Computed values

Within DFT-r2SCAN, MgAg2Sb (P4/mmm, no. 123) is found to have a shear modulus of 22.6 GPa, a Young's modulus of 61.4 GPa, a Poisson ratio of 0.36, a density of 7.55 g/cm³, a hydrostatic bulk modulus of 73.4 GPa and a universal anisotropy index of 0.58.
Within DFT-r2SCAN, BaZnP2O7 (barium zinc diphosphate) (P-1, no. 2) is found to have a shear modulus of 32.5 GPa, a Young's modulus of 82.9 GPa, a Poisson ratio of 0.27, a density of 4.34 g/cm³, a hydrostatic bulk modulus of 55.1 GPa and a universal anisotropy index of 1.1.
Na2TiAs2 (Ibam, no. 72) was studied in DFT-PBEsol, where its shear modulus equals 10 GPa and its Young's modulus equals 26 GPa.
ScHf2ZrOs4 (I4/mmm) was studied in DFT-r2SCAN, where its shear modulus equals 117 GPa and its Young's modulus equals 298 GPa.
Within r²SCAN+rVV10, ZrTeSe (P3m1, no. 156) is found to have a shear modulus of 21.0 GPa, a Young's modulus of 51.2 GPa, a Poisson ratio of 0.22, a density of 5.81 g/cm³, a hydrostatic bulk modulus of 27.0 GPa and a universal anisotropy index of 2.0.
Within DFT-PBEsol, Ca6NiGe5 (P21/m, no. 11) is found to have a shear modulus of 30 GPa and a Young's modulus of 75 GPa.
Within DFT-r2SCAN, Sr2Ag2ZrS5 (C2/m, no. 12) is found to have a shear modulus of 30.6 GPa, a Young's modulus of 79.7 GPa, a Poisson ratio of 0.30, a density of 4.73 g/cm³, a hydrostatic bulk modulus of 66.8 GPa and a universal anisotropy index of 0.38.
Within r²SCAN+U, BiFeO4 (Pmc21, no. 26) is found to have a shear modulus of 42 GPa and a Young's modulus of 104 GPa.
C12H2AgCl2N4 (P2/c, no. 13) was studied in r²SCAN+rVV10, where its shear modulus equals 10.8 GPa, its Young's modulus equals 28.5 GPa, its Poisson ratio equals 0.32, its density equals 2.41 g/cm³, its hydrostatic bulk modulus equals 24.3 GPa and its universal anisotropy index equals 1.3.
Within DFT-r2SCAN, LaY5Mg4 (P4/mmm) is found to have a shear modulus of 21.0 GPa, a Young's modulus of 53.1 GPa, a Poisson ratio of 0.27, a density of 3.85 g/cm³ and a hydrostatic bulk modulus of 38.0 GPa.
Within DFT-r2SCAN, Gd2Si2O7 (gadolinium disilicate) (P21/c, no. 14) is found to have a shear modulus of 53.7 GPa, a Young's modulus of 139 GPa, a Poisson ratio of 0.29, a density of 6.14 g/cm³, a hydrostatic bulk modulus of 109 GPa and a universal anisotropy index of 1.5. When Gd2Si2O7 (Pna21) is measured, the density is 5.33 g/cm³ (directly measured density).
Mg3Ga2S6 (R3, no. 146) was studied in DFT-r2SCAN, where its shear modulus equals 20.5 GPa, its Young's modulus equals 53.0 GPa, its Poisson ratio equals 0.29, its density equals 2.64 g/cm³, its hydrostatic bulk modulus equals 42.1 GPa and its universal anisotropy index equals 0.11.
Within DFT-r2SCAN, BaZn2Sn2 (P4/nmm) is found to have a shear modulus of 26 GPa and a Young's modulus of 68 GPa.
Zr3CuZn2 (P4/mmm, no. 123) was studied in DFT-r2SCAN, where its shear modulus equals 33.2 GPa, its Young's modulus equals 91.0 GPa, its Poisson ratio equals 0.37, its density equals 7.20 g/cm³, its hydrostatic bulk modulus equals 115 GPa and its universal anisotropy index equals 1.6.
Within DFT-r2SCAN, LaTiCo (P4/nmm, no. 129) is found to have a shear modulus of 26.3 GPa, a Young's modulus of 71.6 GPa, a Poisson ratio of 0.36, a density of 6.89 g/cm³, a hydrostatic bulk modulus of 85.0 GPa and a universal anisotropy index of 0.25.
PrCr2Al20 (Fd-3m, no. 227) was studied in DFT-r2SCAN, where its shear modulus equals 57.9 GPa, its Young's modulus equals 143 GPa, its Poisson ratio equals 0.24, its density equals 3.48 g/cm³, its hydrostatic bulk modulus equals 91.0 GPa and its universal anisotropy index equals 0.01.